Simulation summary

1. B$_{4}$C (space group Cm, #8): r²SCAN+D3 (remark: in the model cell's axes, which needn't be the real crystal's) C$_{11}$ 526 GPa, C$_{12}$ 98.4 GPa, C$_{13}$ 92.5 GPa, C$_{33}$ 583 GPa, C$_{44}$ 217 GPa, C$_{66}$ 199 GPa
2. CaPt$_{2}$ZnGe (space group P4/nmm, #129), lattice fixed to that of CaPt$_{2}$ZnSi: PET-OMat-S (machine-learned potential) C$_{11}$ 135.6 GPa, C$_{12}$ 84.32 GPa, C$_{13}$ 130.7 GPa, C$_{33}$ 174.3 GPa, C$_{44}$ 31.57 GPa